First-principles data

| crystal | symmetry | theory | result |
|---|---|---|---|
| triclinic Br8 Cs1 H2 Mo1 | No. 2 | r²SCAN+U+rVV10 | hole mass m_h at 5 degrees from [110] 1.5 m_e; hole mass m_h at 7 degrees from [1−10] 3.3 m_e; m_h at 6° to the (001) plane normal 5.1 m_e |
| orthorhombic indium molybdate | - | DFT (r2SCAN) | m_h* (∥ b) 8.9 m_e; effective hole mass along the crystallographic c axis 9.2 m_e; hole mass along the a-axis 13 m_e |